Calculated properties

1. NiHfGeSi (space group P4/nmm): PBEsol volume of the conventional unit cell (Z = 2) 120.8 Å³, volume per atom 15.11 Å³